DFT results

Crystal & Symmetry & Method & Result \\
\hline
CdFeO$_{2}$ & No. 47 & GGA-PBE & conventional cell volume (Z = 1) 48.20 Å³; volume per atom 12.05 Å³ \\
In$_{2}$Al$_{2}$Te$_{3}$S$_{3}$ & No. 8 & HSE06+D3(BJ) & cell volume 524.8 Å³; number of atoms in the cell 20 \\
GeSi$_{3}$C & No. 166 & GGA-PBEsol & conventional cell volume (hexagonal axes, 30 atoms) 510.3 Å³ \\
Zr$_{4}$AlC$_{2}$ & No. 63 & r²SCAN & unit cell volume 468.7 Å³; number of formula units Z 4; volume per atom 16.74 Å³ \\
SiSn & I212121 & r²SCAN & unit-cell volume (16 atoms) 429.5 Å³; volume per atom 26.85 Å³ \\
Sc$_{2}$Ir$_{5}$AlB$_{2}$ & No. 127 & r²SCAN & unit cell volume (Z = 2) 265.0 Å³ \\
TiNiIn & No. 194 & r²SCAN & unit cell volume (Z = 2) 93.78 Å³; volume per atom 15.63 Å³ \\
Mg$_{2}$ZnAl & No. 1 & r²SCAN & volume of the conventional unit cell 296.7 Å³; number of atoms in the cell 16 \\
AgCuZn$_{4}$ & No. 12 & r²SCAN & cell volume V (Z = 2) 167.7 Å³; volume per atom 13.97 Å³ \\
ScGaO$_{3}$ & No. 194 & SevenNet-0 (machine-learned potential) & unit-cell volume 113.4 Å³; number of atoms in the cell 10 \\
Ca3TeSeS & P63mc & r²SCAN+rVV10 & cell volume (12 atoms) 320.9 Å³ \\
triberyllium diphosphide & No. 122 & r²SCAN & unit cell volume 263.0 Å³; number of formula units Z 4 \\
La(SeO$_{4}$)Br & No. 12 & r²SCAN & cell volume (Z = 4) 524.4 Å³ \\
In$_{4}$NSb$_{2}$As & No. 8 & MACE-MPA-0 (machine-learned potential) & unit cell volume (16 atoms) 452.9 Å³; volume per atom 28.30 Å³ \\
yttrium titanium tantalum oxide & No. 163 & SOGGA11 & volume of the unit cell (Z = 2) 233.2 Å³; volume per atom 12.95 Å³ \\
ZrSi & Pnma & GGA-PBEsol & volume of the unit cell (Z = 8) 276.2 Å³ \\